Simulation summary

Q: What does r²SCAN with HSE06 band edges give for the strontium self-interstitial in Ba2 O6 Se1 Sr1 in Fm-3m (at the defect's most favorable μ limit) (remark: further charges may be stable)?
A: The defect formation energy at the valence band maximum (q = 0) is 8.13 eV.

Q: What does HSE06 give for the S 2p3/2 photoelectron line of O7 S1 Te2 in Pmn21?
A: The BE relative to the VBM is 165.41 eV.

Task: estimate the r2SCAN result for MgNiIr2 in C2/m.
Answer: imaginary part of the dielectric constant due to interband transitions at 0.5 eV 78, imaginary part of the dielectric constant due to interband transitions at 0.75 eV 62, imaginary part of the dielectric constant due to interband transitions at 1 eV 49, imaginary part of the dielectric constant due to interband transitions at 1.25 eV 41, imaginary part of the dielectric constant due to interband transitions at 1.5 eV 37 and imaginary part of the dielectric constant due to interband transitions at 2 eV 22

Q: What does r2SCAN give for Si4 Ta1 Zr3 in Pm?
A: The ρ(300 K) is 31.8 μΩ cm.

Task: estimate the r²SCAN+rVV10 result for La2AuAlTe5 in Cmc21.
Answer: energy above the hull (EAH) 59 meV atom⁻¹, E_coh 4.34 eV atom⁻¹, calculated density 6.88 g cm⁻³ and E_form (SOC) -1.162 eV atom⁻¹

Task: estimate the r²SCAN + spin-orbit coupling result for p-type transport in Cd1 Hg1 S2 in P-4m2 (remark: The undoped crystal's own electrons and holes change the coefficient by 10 μV/K or more up to 10¹⁸ per cm³ at 600 K and up to 10¹⁹ at 900 K, and the second set's often at heavier doping and lower temperature too. Those values, of which some even have their sign reversed, hang on the gap, and on giving electrons and holes the same relaxation time. r2SCAN usually makes a gap too narrow. HSE06 gives these bands a gap of 1.22 eV).
Answer: S at carrier concentration 1e+18 cm⁻³ and T = 600 K 656 uV/K, S at carrier concentration 1e+19 cm⁻³ and T = 600 K 479 uV/K, S at carrier concentration 1e+20 cm⁻³ and T = 600 K 284 uV/K and S at carrier concentration 1e+21 cm⁻³ and T = 600 K 113 uV/K

Q: What does r²SCAN+rVV10 give for Cu1 F1 H1 O1 in P21/c?
A: The mean vibrational wavenumber of the Cu sublattice is 208 cm⁻¹, the mean vibrational wavenumber of the O sublattice is 499 cm⁻¹, the mean vibrational wavenumber of the H sublattice is 1667 cm⁻¹ and the mean vibrational wavenumber of the F sublattice is 257 cm⁻¹.

Q: What does r²SCAN + spin-orbit coupling give for p-type transport in As1 Ga1 S1 Zn1 in R3m?
A: The maximum power factor divided by relaxation time at 300 K is 6.2 ×10¹⁰ W/(m K² s), the maximum power factor divided by relaxation time at 600 K is 20 ×10¹⁰ W/(m K² s) and the maximum power factor divided by relaxation time at 900 K is 36 ×10¹⁰ W/(m K² s).

Q: What does r²SCAN+rVV10 give for Cu1 P10 in P-1?
A: The P–P nearest-neighbor distance is 2.16 angstrom and the dNN(Cu–P) is 2.23 angstrom.

Q: What does r2SCAN give for a randomly mixed alloy of CaZn1.2Pt3.8 in P6/mmm?
A: The ΔHf is -0.69 eV atom⁻¹.

Task: estimate the r2SCAN result for N2 Ti1 W1 (1 0 0) in P4/mmm (a half layer of WN termination above TiN).
Answer: vacuum work function 3.83 eV

Q: What does r2SCAN give for Hf3 Si4 Ti1 in Pm?
A: The total DOS at the Fermi energy calculated with SOC is 0.20 per eV per atom and the cohesive energy including spin-orbit coupling is 5.99 eV atom⁻¹.

Task: estimate the PET-MAD-S 1.6+D3(BJ) (machine-learned potential) result for F in Cmce (remark: doubtful: it relaxed to a cell whose proportions differ from the given one's by over 8%).
Answer: volume per atom 14.5 Å^3/atom

Q: What does r2SCAN give for Ti8RhCu3 in P4/mmm?
A: The bulk elastic modulus is 142 GPa.

Q: What does r²SCAN+rVV10 give for P-4m2 AlInAs2(112) [zincblende (110)]/Fm-3m KI(100), lattice match 2?
A: The separation work is 0.206 J/m², the shortest interatomic distance across the interface is 3.04 angstrom and the interface dipole (ID) is 0.732 eV.

Q: What does PBEsol give for Cd4 S5 Sn1 in I4/mmm?
A: The min. optical phonon freq. at Γ (imag. as negative) is 40.28 cm⁻¹.